* Al₂Ga₂In₃P₇ (No. 119): PET-MAD-S 1.6+D3(BJ) (machine-learned potential) cell volume V 622.6 Å³, number of atoms in the cell 28
* monoclinic hafnium(IV) oxide: MACE-MPA-0+D3(BJ) (machine-learned potential) conventional cell volume 138.8 Å³, number of atoms in the cell 12, volume per atom 11.57 Å³